Simulation summary

compound, space group, system, method, remark, result
Y2RuPd, Fm-3m, -, r2SCAN, -, computed bandgap energy 0.00 eV
ZrCu4Se4, I-42m, -, HSE06, -, computed smallest direct gap 2.54 eV; computed band gap with SOC 2.51 eV
PtTe/ML MoSi2N4 junction, -, -, r²SCAN+rVV10 with HSE06 band edges, "this method failed a lab check: a barrier's change between two contacts, against spectra", Schottky barrier Φn 1.09 eV; Schottky barrier Φp 1.29 eV
Pt4RhNi5, P4/mmm, -, r2SCAN, -, bare intraband plasma frequency ħω_p 6.47 eV; minimum Drude plasma frequency over polarization directions 5.44 eV; first (lowest) plasmon energy 22.82 eV; −ε1/ε2 at 633 nm 0.72; solar absorptivity of the opaque material 26 %; light transmittance τv of a 10 nm layer 18 %
Pu2AcCs2O7, I4/mmm, -, r²SCAN+U, -, distance to the convex hull 39 meV atom⁻¹; density 7.95 g/cm3
V3BiBa2O11, P2_1/c, -, r²SCAN+SOC, -, magnitude of the valence-band spin splitting 0.00 meV; valence-band spin-splitting coefficient α 0.00 eV Å; energy separation of the spin-split conduction bands 0.00 meV; SOC-induced spin-splitting parameter α (conduction band) 0.00 eV Å
Ag6Mg5, Immm, -, r2SCAN, -, real part of the dielectric function at 633 nm -21; imaginary part of the dielectric constant at a wavelength of 633 nm 11
CuLa3GeS7, P6_3, H interstitial, r²SCAN with HSE06 band edges, -, (1-/1+) defect level above the top of the valence band 1.50 eV; (1-/1+) defect level below the bottom of the conduction band 1.21 eV
Al3Au4CuSr2, P-4m2, -, r2SCAN, -, mean atomic volume 21.0 A^3/atom
PrNaGeS4, P2_1/m, -, r2SCAN, 4f levels left out, distance to the convex hull 11 meV atom⁻¹; density 3.56 g/cm3
Y2ZrMoO8, I-4, -, G0W0@r²SCAN, -, computed difference between the direct and fundamental G0W0 band gaps without excitonic effects 0.00 eV
K2CuTe2, C2/m, -, r²SCAN+rVV10, -, nearest-neighbour Cu–Te distance 2.45 Å; nearest-neighbour K–Cu distance 3.54 Å; nearest-neighbour K–Te distance 3.54 Å
HgCd2S3, Cc, "(33-1) surface, ending in HgCd2S3 over HgCd2S3, from the bulk band edges", HSE06, -, valence band maximum below the vacuum level 6.48 eV
corundum-type Ta2Mg4O9, -, -, r2SCAN, -, maximum directional lattice thermal conductivity at 300 K from the Boltzmann transport equation with r2SCAN 8.50 W m⁻¹ K⁻¹; r2SCAN-calculated κph/CLTE at T = 300 K 0.97 MW/m
Cd8Tl5Te5F11, P-4m2, -, r²SCAN+rVV10, -, ΔEf -1.60 eV atom⁻¹
Ba2Sr3Ge3Si4, P-62m, -, r2SCAN, -, real part of the dielectric function at 633 nm 10; imaginary part of the dielectric constant at a wavelength of 633 nm 8.0
CsRbThCl6, P-31c, -, r²SCAN+rVV10, -, distance to the convex hull 87 meV atom⁻¹; E_coh 4.23 eV atom⁻¹; density 3.14 g/cm3; ΔHf (incl. SOC) -2.466 eV atom⁻¹
CsCl-type TlLa, -, -, PBEsol+SOC, -, ⟨v_F²⟩^(1/2) 0.37 ×10⁶ m/s; logarithmic average phonon frequency ω_log 4.7 meV; α²F(ω)/ω-weighted RMS phonon energy 7.2 meV; λ⟨(ħω)²⟩ 24 meV²; energy below which phonons contribute 50% of the EPC constant λ 4.7 meV; ħω_max 16 meV
SnAuAg2, I-4m2, -, r2SCAN, -, intraband plasma frequency 6.18 eV; rms electron group velocity at EF 11.8 ×10⁵ m/s; bulk resistivity × electron mean free path 15.5 ×10⁻¹⁶ Ω m²; plasma frequency along the direction where it is lowest 5.66 eV; plasma frequency along the direction where it is highest 6.43 eV; best-axis ρλ 14.6 ×10⁻¹⁶ Ω m²
TlSnNb2S4, P-6m2, -, r²SCAN+rVV10, -, net magnetization 0.00 μB/atom
Cd6S3SeTe2, P3m1, -, PBEsol, without LO-TO splitting, top zone-centre optical mode 286 cm⁻¹
IrCoCrV, Pmmm, Mössbauer signal from 193Ir nuclei, r2SCAN, -, Ir isomer shift relative to Ir metal 1.89 mm/s
SnCuNi14, Amm2, -, r2SCAN, -, net magnetization 0.57 T; electron spin polarisation at εF -72 %
ZnCuPt, P3m1, -, r2SCAN, -, real part of the dielectric function at 633 nm -7.3; imaginary part of the dielectric constant at a wavelength of 633 nm 18